{"compound": "C9H7N7", "space_group": "Pc", "method": "r2SCAN+rVV10", "C11 [GPa]": 20.6, "C12 [GPa]": 9.6, "C13 [GPa]": 12.0, "C22 [GPa]": 36.2, "C23 [GPa]": 26.8, "C33 [GPa]": 37.8}